{"formula": "tetragonal Ta2WRu", "sg": "P4/mmm", "xc": "PBEsol", "unit cell volume [Å³]": 64.02, "number of atoms in the cell": 4, "volume per atom [Å³]": 16.01}